Simulation summary

Formula; Symmetry; Theory; Result
NbNi2Rh; Pmmn, No. 59; r2SCAN; "L* value 82; CIELAB a* (+ red, − green) 0.00; b* (CIELAB color) -2; chroma (C*_ab) 2"
PbGeP2; I-42d, No. 122; PET-MAD-S 1.6 (machine-learned potential); mean atomic volume 24 Å3/atom